Computed values

tetragonal Cs5CoSO2 in P4/mmm / r2SCAN (remark: another spin order may be lower) / magnetic moment: 2.00 μB/formula unit
orthorhombic RuFeZn4 in Pmmm / PBEsol (remark: another spin order may be lower) / magnetic moment: 1.96 μB per formula unit
tetragonal RbAgNi2F6 in P4/mmm / r2SCAN+U / total magnetic moment: 0.00 μB per formula unit
rhombohedral As2Te2S in R-3m / r2SCAN+D4 / net magnetic moment per formula unit: 0.00 μB
TmCuZnS3 in R3m / r2SCAN+rVV10 (remark: 4f moments left out) / magnetic moment: 0.00 μB per formula unit
monoclinic Ga(CO3)F in P2_1/c / r2SCAN / magnetic moment: 0.00 μB/formula unit
CaCu5-type YNi5 / r2SCAN / magnetic moment per formula unit: 1.89 μB
rhombohedral K2Sn2O3 in R32 / r2SCAN+rVV10 / total magnetic moment: 0.00 μB per formula unit